DFT results

According to r²SCAN+rVV10 with HSE06 band edges, a Cr dopant on a Mg site in BaMg5Bi4 in P-3m1 (defect at 2d (1/3, 2/3, 0.2), optimal synthesis conditions for its formation) has an E_f(q = +2, EF = E_VBM) of 1.66 eV, an E_f(q = +1, EF = E_VBM) of 1.17 eV, an E_f(q = 0, EF = E_VBM) of 1.18 eV and an E_f(q = -1, EF = E_VBM) of 1.48 eV.
According to r²SCAN+rVV10 with HSE06 band edges, a Tm dopant on a Mo site in molybdenum sulfide selenide in P-3m1 (in the growth regime where the defect forms most readily) (remark: further charges may be stable) has an E_f(q = +1, EF = E_VBM) of 3.92 eV, an E_f(q = 0, EF = E_VBM) of 3.44 eV and an E_f(q = -1, EF = E_VBM) of 3.72 eV.
According to r²SCAN+rVV10 with HSE06 band edges, a Zr dopant on a La site in LaMg3Bi3 in R-3 (in the growth regime where the defect forms most readily) (remark: further charges may be stable) has an E_f(q = +1, EF = E_VBM) of 0.79 eV, an E_f(q = 0, EF = E_VBM) of 1.28 eV and an E_f(q = -1, EF = E_VBM) of 2.15 eV.
According to r²SCAN with HSE06 band edges, a Mg dopant on a La site in monoclinic lanthanum oxyorthosilicate (4e (0.01, 0.12, 0.23), under optimal growth conditions for forming this defect) (remark: further charges may be stable) has an E_f(q = +2, EF = E_VBM) of 0.09 eV, an E_f(q = +1, EF = E_VBM) of 1.08 eV, an E_f(q = 0, EF = E_VBM) of 2.77 eV and an E_f(q = -1, EF = E_VBM) of 3.87 eV.
According to r²SCAN with HSE06 band edges, a C dopant on an O site in Al3O3N in R-3m (in the growth regime where the defect forms most readily) (remark: further charges may be stable) has an E_f(q = +3, EF = E_VBM) of -0.28 eV, an E_f(q = +2, EF = E_VBM) of 0.64 eV, an E_f(q = +1, EF = E_VBM) of 1.84 eV, an E_f(q = 0, EF = E_VBM) of 4.21 eV and an E_f(q = -1, EF = E_VBM) of 6.63 eV.
According to r²SCAN with HSE06 band edges, a Mg dopant on a Cu site in CuGePS in R3m (in the growth regime where the defect forms most readily) has an E_f(q = +1, EF = E_VBM) of 0.66 eV and an E_f(q = 0, EF = E_VBM) of 1.28 eV.
At the r²SCAN+rVV10 with HSE06 band edges level, a vacancy on the In sublattice in zinc-blende indium arsenide in F-43m (in the growth regime where the defect forms most readily) shows an E_f(q = +1, EF = E_VBM) of 2.10 eV, an E_f(q = 0, EF = E_VBM) of 2.53 eV and an E_f(q = -3, EF = E_VBM) of 4.24 eV.
At the r²SCAN+rVV10 with HSE06 band edges level, a H interstitial in Cd8Te7Se in F-43m (in the growth regime where the defect forms most readily) shows an E_f(q = +1, EF = E_VBM) of 0.97 eV and an E_f(q = -1, EF = E_VBM) of 3.17 eV.